Task: estimate the WC result for LaSeH [P-6m2].
Answer: extinction coefficient at 193 nm 2.506